First-principles data

BeCd$_{3}$S$_{2}$Se$_{2}$ [R3m, no. 160]
functional: SG4
remark: doubtful: it includes the strain energy of another functional's geometry
formation energy: -0.55 eV atom⁻¹

PdAgAu$_{4}$ [C2/m, no. 12]
functional: r2SCAN meta-GGA
formation energy: -0.07 eV atom⁻¹